Ta3Ga2 (space group P4/mbm)
functional: r²SCAN
phonon energy at 50% accumulation of the 77 K electrical resistivity: 13 meV

PbKB5O9 (space group P21/c)
functional: r2SCAN shifted to the HSE06 gap with spin–orbit coupling
n(0): 1.68
ε∞: 2.83
optical constant n at 589 nm: 1.71
long-wavelength birefringence: 0.037
Δn(589 nm): 0.038
Abbe number Vd: 43

Rb3Cd2Br7 (space group I4/mmm)
functional: r2SCAN+rVV10
rubidium 4p occupation number per atom: 6.0
VBM-referenced center of mass of the occupied Rb 4p partial DOS: -9.34 eV
cadmium 4d occupation number per atom: 10
VBM-referenced center of mass of the occupied Cd 4d partial DOS: -7.20 eV
bromine 4p occupation number per atom: 5.7
VBM-referenced center of mass of the occupied Br 4p partial DOS: -1.16 eV

Al2SbP (space group I-42d)
functional: r2SCAN+rVV10
energy offset between the first and second valence bands: 0.03 eV

ZnTi(BO3)2 (space group P21/c), O vacancy, site 4e at 0.06 0.67 0.9
functional: r2SCAN with HSE06 band edges
remark: further charges may be stable
double donor level (2+/+) above Ev: 3.46 eV
double donor level (2+/+) below Ec: 0.93 eV
donor level (+/0) above Ev: 3.50 eV
donor level (+/0) below Ec: 0.89 eV

ZnRh2Y5 (space group I4/mcm)
functional: r²SCAN
remark: metallic, and in good metals electrons carry most of the heat
ratio of bulk modulus to shear modulus: 3.11
longitudinal sound velocity: 3.86 km s⁻¹
transverse speed of sound: 1.83 km s⁻¹
average acoustic velocity: 2.06 km s⁻¹
T_Debye: 211 K
theoretical minimum κL: 0.50 W/(m K)

GaZn2Ti (space group P4/mmm)
functional: r²SCAN
density of electronic states g(E) within roughly 0.2 eV on either side of the Fermi level: 0.348 states/eV per atom
Fermi-surface average of vF: 5.565 10⁵ m/s
directionally averaged bare plasma frequency: 4.737 eV
free-carrier plasma energy in the ab plane: 4.930 eV
unscreened plasma frequency along c: 4.324 eV
⟨ρλ⟩ (orientational average): 14.61 10⁻¹⁶ Ω m²

CoLaSi2 (space group R-3m)
functional: r²SCAN
Re(ε) at 633 nm: 5.9
imaginary permittivity ε″ at 633 nm: 12

Ga (space group Cmcm), at 9 GPa
functional: PBEsol
min. optical phonon freq. at Γ (imag. as negative): 60.83 1/cm

Zr4HfN5 (space group I4/m)
functional: r²SCAN
second-order elastic constant C16: 44.5 GPa

PdAgNa2O4 (space group P2/m)
functional: r²SCAN
electron DOS effective mass: 5.7 m_e
effective density of states for electrons at T = 300 K: 3.4e+20 cm⁻³
energy distance to the next-lowest conduction band with the same spin orientation: 0.14 eV
mh: 4.8 m_e
hole DOS mass mdh: 7.1 m_e
VB effective density of states at 300 K: 4.7e+20 cm⁻³

Ag2CaSi2 (space group P4/nmm)
functional: r²SCAN
Re(ε) at 633 nm: -9.2
imaginary permittivity ε″ at 633 nm: 8.6